With r2SCAN+U, we obtain for CsF<sub>8</sub>Pu<sub>2</sub> (C2/m) a ΔE<sub>hull</sub> of 0.0 meV per atom, an electronic DOS g(E<sub>F</sub>) of 0.69 per eV per atom, a band value of the electronic specific heat coefficient of 17.8 mJ/(mol K²), a ρ<sub>calc</sub> of 7.09 g/cc and a DOS at the Fermi level (SOC included) of 0.71 per eV per atom.
Calculations on Mg<sub>3</sub>Pd (Pmmn) with r²SCAN yield a ΔE<sub>hull</sub> of 46 meV per atom, a crystal binding energy relative to isolated atoms of 2.68 eV per atom, an electronic DOS g(E<sub>F</sub>) of 0.38 per eV per atom, a band value of the electronic specific heat coefficient of 3.52 mJ/(mol K²) and a ρ<sub>calc</sub> of 4.09 g/cc.
With r2SCAN+rVV10, we obtain for Ca<sub>4</sub>LaSe<sub>8</sub>Y<sub>3</sub> (R-3m) a ΔE<sub>hull</sub> of 34 meV per atom, a crystal binding energy relative to isolated atoms of 5.17 eV per atom, an electronic DOS g(E<sub>F</sub>) of 0.40 per eV per atom, a band value of the electronic specific heat coefficient of 15.0 mJ/(mol K²) and a ρ<sub>calc</sub> of 4.96 g/cc.
Calculations on La2MgBi (P4/mmm) with r2SCAN+rVV10 yield a ΔE<sub>hull</sub> of 82 meV per atom, a crystal binding energy relative to isolated atoms of 3.86 eV per atom, an electronic DOS g(E<sub>F</sub>) of 0.22 per eV per atom, a band value of the electronic specific heat coefficient of 2.12 mJ/(mol K²), a ρ<sub>calc</sub> of 6.74 g/cc and a formation energy with SOC of -0.637 eV per atom.
With r²SCAN, we obtain for Cu<sub>3</sub>PtSc<sub>4</sub> (R-3m) a ΔE<sub>hull</sub> of 0.0 meV per atom, a crystal binding energy relative to isolated atoms of 4.74 eV per atom, an electronic DOS g(E<sub>F</sub>) of 0.62 per eV per atom, a band value of the electronic specific heat coefficient of 11.68 mJ/(mol K²), a ρ<sub>calc</sub> of 6.86 g/cc and a formation energy with SOC of -0.559 eV per atom.
With r²SCAN, we obtain for AuCu<sub>2</sub>Zn<sub>5</sub> (Fmmm) a ΔE<sub>hull</sub> of 41 meV per atom, a crystal binding energy relative to isolated atoms of 2.43 eV per atom, an electronic DOS g(E<sub>F</sub>) of 0.22 per eV per atom, a band value of the electronic specific heat coefficient of 4.24 mJ/(mol K²), a ρ<sub>calc</sub> of 9.90 g/cc and a formation energy with SOC of -0.117 eV per atom.
Calculations on MnMoPt<sub>2</sub> (P4/mmm) with r²SCAN yield a ΔE<sub>hull</sub> of 40 meV per atom, a crystal binding energy relative to isolated atoms of 5.57 eV per atom, an electronic DOS g(E<sub>F</sub>) of 0.38 per eV per atom, a band value of the electronic specific heat coefficient of 3.60 mJ/(mol K²), a ρ<sub>calc</sub> of 15.03 g/cc and a formation energy with SOC of -0.501 eV per atom.
With r²SCAN, we obtain for COSc<sub>2</sub> (Pmmn) a ΔE<sub>hull</sub> of 24 meV per atom, a crystal binding energy relative to isolated atoms of 6.75 eV per atom, an electronic DOS g(E<sub>F</sub>) of 0.02 per eV per atom, a band value of the electronic specific heat coefficient of 0.20 mJ/(mol K²) and a ρ<sub>calc</sub> of 4.09 g/cc.
With r²SCAN, we obtain for As<sub>4</sub>Cr<sub>3</sub>Rh (P2/m) a ΔE<sub>hull</sub> of 44 meV per atom, a crystal binding energy relative to isolated atoms of 3.82 eV per atom, an electronic DOS g(E<sub>F</sub>) of 0.40 per eV per atom, a band value of the electronic specific heat coefficient of 7.44 mJ/(mol K²) and a ρ<sub>calc</sub> of 6.98 g/cc.
Calculations on AlHfPt<sub>2</sub> (P6<sub>3</sub>/mmc) with r²SCAN yield a ΔE<sub>hull</sub> of 0.0 meV per atom, a crystal binding energy relative to isolated atoms of 6.56 eV per atom, an electronic DOS g(E<sub>F</sub>) of 0.42 per eV per atom, a band value of the electronic specific heat coefficient of 3.96 mJ/(mol K²), a ρ<sub>calc</sub> of 14.61 g/cc and a formation energy with SOC of -1.226 eV per atom.
Calculations on Ga<sub>9</sub>Ni<sub>2</sub>Sr<sub>3</sub> (Immm) with r²SCAN yield a ΔE<sub>hull</sub> of 114 meV per atom, a crystal binding energy relative to isolated atoms of 3.30 eV per atom, an electronic DOS g(E<sub>F</sub>) of 0.42 per eV per atom, a band value of the electronic specific heat coefficient of 14.0 mJ/(mol K²) and a ρ<sub>calc</sub> of 6.01 g/cc.
With r2SCAN+rVV10, we obtain for Br<sub>12</sub>Pb<sub>3</sub>Tl<sub>5</sub> (P-62m) a ΔE<sub>hull</sub> of 47 meV per atom, a crystal binding energy relative to isolated atoms of 2.88 eV per atom, an electronic DOS g(E<sub>F</sub>) of 0.68 per eV per atom, a band value of the electronic specific heat coefficient of 32.2 mJ/(mol K²), a ρ<sub>calc</sub> of 6.36 g/cc and a formation energy with SOC of -0.851 eV per atom.
Calculations on Zn13In (Fm-3c) with r²SCAN yield a ΔE<sub>hull</sub> of 6 meV per atom, a crystal binding energy relative to isolated atoms of 1.53 eV per atom, an electronic DOS g(E<sub>F</sub>) of 0.18 per eV per atom, a band value of the electronic specific heat coefficient of 6.0 mJ/(mol K²) and a ρ<sub>calc</sub> of 7.21 g/cc.
With r²SCAN, we obtain for Hf2Ta4Al3C3 (C2/c) a ΔE<sub>hull</sub> of 5 meV per atom, a crystal binding energy relative to isolated atoms of 7.20 eV per atom, an electronic DOS g(E<sub>F</sub>) of 0.30 per eV per atom, a band value of the electronic specific heat coefficient of 8.5 mJ/(mol K²), a ρ<sub>calc</sub> of 11.12 g/cc and a formation energy with SOC of -0.690 eV per atom.
Calculations on LaPt<sub>2</sub>ScSi<sub>2</sub> (P-3m1) with r²SCAN yield a ΔE<sub>hull</sub> of 9 meV per atom, a crystal binding energy relative to isolated atoms of 6.03 eV per atom, an electronic DOS g(E<sub>F</sub>) of 0.34 per eV per atom, a band value of the electronic specific heat coefficient of 4.80 mJ/(mol K²), a ρ<sub>calc</sub> of 9.06 g/cc and a formation energy with SOC of -1.244 eV per atom.
Calculations on As<sub>2</sub>IrNiSr (I-4m2) with r²SCAN yield a ΔE<sub>hull</sub> of 67 meV per atom, a crystal binding energy relative to isolated atoms of 4.53 eV per atom, an electronic DOS g(E<sub>F</sub>) of 0.56 per eV per atom, a band value of the electronic specific heat coefficient of 6.65 mJ/(mol K²), a ρ<sub>calc</sub> of 8.36 g/cc and a formation energy with SOC of -0.659 eV per atom.
Calculations on Ca<sub>6</sub>NZn<sub>2</sub> (P2<sub>1</sub>/c) with r²SCAN yield a ΔE<sub>hull</sub> of 8 meV per atom, a crystal binding energy relative to isolated atoms of 2.65 eV per atom, an electronic DOS g(E<sub>F</sub>) of 0.65 per eV per atom, a band value of the electronic specific heat coefficient of 13.68 mJ/(mol K²) and a ρ<sub>calc</sub> of 2.54 g/cc.
With r²SCAN, we obtain for Nb<sub>4</sub>TaV (P-3m1) a ΔE<sub>hull</sub> of 53 meV per atom, a crystal binding energy relative to isolated atoms of 6.38 eV per atom, an electronic DOS g(E<sub>F</sub>) of 1.02 per eV per atom, a band value of the electronic specific heat coefficient of 14.46 mJ/(mol K²), a ρ<sub>calc</sub> of 9.55 g/cc and a formation energy with SOC of 0.016 eV per atom.
Calculations on InSb<sub>2</sub>Se (Cm) with r2SCAN+rVV10 yield a ΔE<sub>hull</sub> of 95 meV per atom, a crystal binding energy relative to isolated atoms of 2.97 eV per atom, an electronic DOS g(E<sub>F</sub>) of 0.24 per eV per atom, a band value of the electronic specific heat coefficient of 2.24 mJ/(mol K²), a ρ<sub>calc</sub> of 6.34 g/cc and a formation energy with SOC of -0.231 eV per atom.
With r²SCAN, we obtain for Ca<sub>2</sub>GaRh (P2<sub>1</sub>/m) a ΔE<sub>hull</sub> of 39 meV per atom, a crystal binding energy relative to isolated atoms of 3.66 eV per atom, an electronic DOS g(E<sub>F</sub>) of 0.51 per eV per atom, a band value of the electronic specific heat coefficient of 4.76 mJ/(mol K²) and a ρ<sub>calc</sub> of 4.28 g/cc.
Calculations on NiSb<sub>2</sub>Ti<sub>3</sub>Zr<sub>3</sub> (P-62m) with r²SCAN yield a ΔE<sub>hull</sub> of 0.0 meV per atom, a crystal binding energy relative to isolated atoms of 5.16 eV per atom, an electronic DOS g(E<sub>F</sub>) of 0.56 per eV per atom, a band value of the electronic specific heat coefficient of 11.79 mJ/(mol K²), a ρ<sub>calc</sub> of 6.81 g/cc and a formation energy with SOC of -0.615 eV per atom.
With r²SCAN, we obtain for ordered CoSb<sub>0.5</sub>P<sub>0.5</sub> (Pmmn) a ΔE<sub>hull</sub> of 120 meV per atom, a crystal binding energy relative to isolated atoms of 4.09 eV per atom, an electronic DOS g(E<sub>F</sub>) of 0.55 per eV per atom, a band value of the electronic specific heat coefficient of 2.62 mJ/(mol K²), a ρ<sub>calc</sub> of 8.04 g/cc and a formation energy with SOC of -0.238 eV per atom.
With r²SCAN, we obtain for Au<sub>7</sub>Ga<sub>2</sub>Sr<sub>2</sub> (C2/m) a ΔE<sub>hull</sub> of 79 meV per atom, a crystal binding energy relative to isolated atoms of 3.52 eV per atom, an electronic DOS g(E<sub>F</sub>) of 0.38 per eV per atom, a band value of the electronic specific heat coefficient of 10.0 mJ/(mol K²), a ρ<sub>calc</sub> of 11.67 g/cc and a formation energy with SOC of -0.500 eV per atom.
Calculations on Al<sub>4</sub>AuRhY<sub>2</sub> (Amm2) with r²SCAN yield a ΔE<sub>hull</sub> of 48 meV per atom, a crystal binding energy relative to isolated atoms of 4.76 eV per atom, an electronic DOS g(E<sub>F</sub>) of 0.38 per eV per atom, a band value of the electronic specific heat coefficient of 7.20 mJ/(mol K²), a ρ<sub>calc</sub> of 6.34 g/cc and a formation energy with SOC of -0.835 eV per atom.
Calculations on CNbTi<sub>2</sub>Zn (P4/mmm) with r²SCAN yield a ΔE<sub>hull</sub> of 102 meV per atom, a crystal binding energy relative to isolated atoms of 5.42 eV per atom, an electronic DOS g(E<sub>F</sub>) of 0.48 per eV per atom, a band value of the electronic specific heat coefficient of 5.70 mJ/(mol K²) and a ρ<sub>calc</sub> of 6.01 g/cc.
With r2SCAN+rVV10, we obtain for Ag<sub>2</sub>CuSiTe<sub>4</sub> (I-4) a ΔE<sub>hull</sub> of 19 meV per atom, a crystal binding energy relative to isolated atoms of 3.24 eV per atom, an electronic DOS g(E<sub>F</sub>) of 0.75 per eV per atom, a band value of the electronic specific heat coefficient of 14.08 mJ/(mol K²), a ρ<sub>calc</sub> of 6.01 g/cc and a formation energy with SOC of -0.069 eV per atom.
Calculations on Al<sub>5</sub>HfRh<sub>6</sub> (Cmmm) with r²SCAN yield a ΔE<sub>hull</sub> of 23 meV per atom, a crystal binding energy relative to isolated atoms of 5.87 eV per atom, an electronic DOS g(E<sub>F</sub>) of 0.30 per eV per atom, a band value of the electronic specific heat coefficient of 8.4 mJ/(mol K²), a ρ<sub>calc</sub> of 9.23 g/cc and a formation energy with SOC of -1.117 eV per atom.
With r²SCAN, we obtain for Ba2C (P4/mmm) a ΔE<sub>hull</sub> of 39 meV per atom, a crystal binding energy relative to isolated atoms of 3.93 eV per atom, an electronic DOS g(E<sub>F</sub>) of 0.69 per eV per atom, a band value of the electronic specific heat coefficient of 4.89 mJ/(mol K²) and a ρ<sub>calc</sub> of 3.62 g/cc.
Calculations on Ga<sub>2</sub>NiRhY (P4/nmm) with r²SCAN yield a ΔE<sub>hull</sub> of 2 meV per atom, a crystal binding energy relative to isolated atoms of 4.74 eV per atom, an electronic DOS g(E<sub>F</sub>) of 0.49 per eV per atom, a band value of the electronic specific heat coefficient of 5.85 mJ/(mol K²) and a ρ<sub>calc</sub> of 7.74 g/cc.
Calculations on Pt<sub>5</sub>WZn<sub>4</sub> (P4/mmm) with r²SCAN yield a ΔE<sub>hull</sub> of 18 meV per atom, a crystal binding energy relative to isolated atoms of 4.77 eV per atom, an electronic DOS g(E<sub>F</sub>) of 0.28 per eV per atom, a band value of the electronic specific heat coefficient of 6.5 mJ/(mol K²), a ρ<sub>calc</sub> of 16.39 g/cc and a formation energy with SOC of -0.511 eV per atom.
Calculations on V3W6Cr2 (C2/m) with r²SCAN yield a ΔE<sub>hull</sub> of 74 meV per atom, a crystal binding energy relative to isolated atoms of 6.26 eV per atom, an electronic DOS g(E<sub>F</sub>) of 0.43 per eV per atom, a band value of the electronic specific heat coefficient of 11.1 mJ/(mol K²), a ρ<sub>calc</sub> of 14.02 g/cc and a formation energy with SOC of 0.008 eV per atom.
Calculations on ordered Hf<sub>0.5</sub>Zr<sub>0.5</sub>NbGe (I4mm) with r²SCAN yield a ΔE<sub>hull</sub> of 5 meV per atom, a crystal binding energy relative to isolated atoms of 6.18 eV per atom, an electronic DOS g(E<sub>F</sub>) of 0.45 per eV per atom, a band value of the electronic specific heat coefficient of 3.18 mJ/(mol K²), a ρ<sub>calc</sub> of 9.02 g/cc and a formation energy with SOC of -0.732 eV per atom.